DFT results

1. BaSrSeS (R3m): r²SCAN+rVV10 and r²SCAN maximum longitudinal piezoelectric coefficient e33* 0.06 C/m2, maximum longitudinal piezoelectric strain coefficient 0.6 pC/N, maximum shear piezoelectric coefficient d 1.1 pC/N, abs(dh) 0.4 pC/N, highest longitudinal piezoelectric coefficient g 6.5 mV m/N, maximum thickness-mode electromechanical coupling coefficient k_t² 0.0 %
2. BaGa₂O₃S (Imm2): r2SCAN maximum longitudinal piezoelectric coefficient e33* 0.25 C/m2, maximum longitudinal piezoelectric strain coefficient 3.3 pC/N, maximum shear piezoelectric coefficient d 5.1 pC/N, abs(dh) 0.9 pC/N, highest longitudinal piezoelectric coefficient g 45.6 mV m/N, maximum thickness-mode electromechanical coupling coefficient k_t² 0.7 %
3. AgGa5S8 (P-42m): r2SCAN maximum longitudinal piezoelectric coefficient e33* 0.14 C/m2, maximum longitudinal piezoelectric strain coefficient 2.6 pC/N, maximum shear piezoelectric coefficient d 5.6 pC/N, abs(dh) 0.0 pC/N, highest longitudinal piezoelectric coefficient g 33.7 mV m/N, maximum thickness-mode electromechanical coupling coefficient k_t² 0.3 %
4. LaY7O12 (I212121): r2SCAN maximum longitudinal piezoelectric coefficient e33* 0.07 C/m2, maximum longitudinal piezoelectric strain coefficient 0.5 pC/N, maximum shear piezoelectric coefficient d 1.0 pC/N, abs(dh) 0.0 pC/N, highest longitudinal piezoelectric coefficient g 4.2 mV m/N, maximum thickness-mode electromechanical coupling coefficient k_t² 0.0 %
5. YBO₂Te (Cmc2₁): r2SCAN maximum longitudinal piezoelectric coefficient e33* 0.07 C/m2, maximum longitudinal piezoelectric strain coefficient 0.3 pC/N, maximum shear piezoelectric coefficient d 1.2 pC/N, abs(dh) 0.8 pC/N, highest longitudinal piezoelectric coefficient g 3.5 mV m/N, maximum thickness-mode electromechanical coupling coefficient k_t² 0.0 %
6. ordered Mg₀.₅Cd₀.₅S (I4̄2d): r2SCAN maximum longitudinal piezoelectric coefficient e33* 0.35 C/m2, maximum longitudinal piezoelectric strain coefficient 6.1 pC/N, maximum shear piezoelectric coefficient d 10.7 pC/N, abs(dh) 0.0 pC/N, highest longitudinal piezoelectric coefficient g 87.7 mV m/N, maximum thickness-mode electromechanical coupling coefficient k_t² 1.8 %
7. Gd₃InO₆ (Cmc2₁): r²SCAN and HSE06 maximum longitudinal piezoelectric coefficient e33* 0.68 C/m2, maximum longitudinal piezoelectric strain coefficient 5.8 pC/N, maximum shear piezoelectric coefficient d 12.0 pC/N, abs(dh) 1.9 pC/N, highest longitudinal piezoelectric coefficient g 40.2 mV m/N, maximum thickness-mode electromechanical coupling coefficient k_t² 1.6 %
8. Ba₃V₂Se₃S₄ (P6₃): r²SCAN+rVV10 and PBEsol+U maximum longitudinal piezoelectric coefficient e33* 0.33 C/m2, maximum longitudinal piezoelectric strain coefficient 11.7 pC/N, maximum shear piezoelectric coefficient d 16.2 pC/N, abs(dh) 3.9 pC/N, highest longitudinal piezoelectric coefficient g 69.2 mV m/N, maximum thickness-mode electromechanical coupling coefficient k_t² 1.1 %
9. MgHgZn₂S₄ (I4̄2m): r2SCAN maximum longitudinal piezoelectric coefficient e33* 0.35 C/m2, maximum longitudinal piezoelectric strain coefficient 5.0 pC/N, maximum shear piezoelectric coefficient d 10.1 pC/N, abs(dh) 0.0 pC/N, highest longitudinal piezoelectric coefficient g 55.4 mV m/N, maximum thickness-mode electromechanical coupling coefficient k_t² 1.2 %
10. MgMo₂O₂(PO₄)₂ (P1): r²SCAN+U and HSE06 maximum longitudinal piezoelectric coefficient e33* 0.53 C/m2, maximum longitudinal piezoelectric strain coefficient 5.4 pC/N, maximum shear piezoelectric coefficient d 8.9 pC/N, abs(dh) 3.1 pC/N, highest longitudinal piezoelectric coefficient g 49.3 mV m/N, maximum thickness-mode electromechanical coupling coefficient k_t² 2.0 %
11. NbP₂S₆ (P1): r²SCAN+rVV10 and HSE06 maximum longitudinal piezoelectric coefficient e33* 0.29 C/m2, maximum longitudinal piezoelectric strain coefficient 7.4 pC/N, maximum shear piezoelectric coefficient d 15.3 pC/N, abs(dh) 2.4 pC/N, highest longitudinal piezoelectric coefficient g 50.4 mV m/N, maximum thickness-mode electromechanical coupling coefficient k_t² 0.8 %
12. MgSnN₂ (Pna2₁): r2SCAN maximum longitudinal piezoelectric coefficient e33* 1.31 C/m2, maximum longitudinal piezoelectric strain coefficient 8.8 pC/N, maximum shear piezoelectric coefficient d 11.2 pC/N, abs(dh) 1.1 pC/N, highest longitudinal piezoelectric coefficient g 81.1 mV m/N, maximum thickness-mode electromechanical coupling coefficient k_t² 7.8 %
13. Na₅Er₄Si₄O₁₆F (I4̄): r2SCAN maximum longitudinal piezoelectric coefficient e33* 0.16 C/m2, maximum longitudinal piezoelectric strain coefficient 1.6 pC/N, maximum shear piezoelectric coefficient d 7.0 pC/N, abs(dh) 0.0 pC/N, highest longitudinal piezoelectric coefficient g 16.4 mV m/N, maximum thickness-mode electromechanical coupling coefficient k_t² 0.1 %
14. Zr₃WN₆ (Cmc2₁): r2SCAN maximum longitudinal piezoelectric coefficient e33* 0.70 C/m2, maximum longitudinal piezoelectric strain coefficient 2.1 pC/N, maximum shear piezoelectric coefficient d 4.6 pC/N, abs(dh) 0.0 pC/N, highest longitudinal piezoelectric coefficient g 8.4 mV m/N, maximum thickness-mode electromechanical coupling coefficient k_t² 0.4 %
15. ordered Mg₀.₅Cd₀.₅Se (Cm): r²SCAN+rVV10 and r²SCAN maximum longitudinal piezoelectric coefficient e33* 0.37 C/m2, maximum longitudinal piezoelectric strain coefficient 8.8 pC/N, maximum shear piezoelectric coefficient d 13.6 pC/N, abs(dh) 0.3 pC/N, highest longitudinal piezoelectric coefficient g 112 mV m/N, maximum thickness-mode electromechanical coupling coefficient k_t² 2.2 %
16. ordered Mg₀.₅Cd₀.₅Te (Cm): r²SCAN+rVV10 and r²SCAN maximum longitudinal piezoelectric coefficient e33* 0.15 C/m2, maximum longitudinal piezoelectric strain coefficient 4.0 pC/N, maximum shear piezoelectric coefficient d 7.0 pC/N, abs(dh) 0.1 pC/N, highest longitudinal piezoelectric coefficient g 51.9 mV m/N, maximum thickness-mode electromechanical coupling coefficient k_t² 0.5 %